DFT results

crystal, space group, theory, result
monoclinic Zr2InSiN5, P21/m, r²SCAN, volume of the unit cell (Z = 2) 225.0 Å³
orthorhombic HfPo2Te3, Cmcm, vdW-DF3-opt2, volume of the unit cell 830.9 Å³; number of atoms in the cell 24
monoclinic YNa2SbO4, P2/m, vdW-DF2, volume of the unit cell 119.0 Å³; number of formula units Z 1
rocksalt rubidium iodide, Fm-3m, HSE, volume of the unit cell 414.0 Å³; number of atoms in the cell 8; volume per atom 51.75 Å³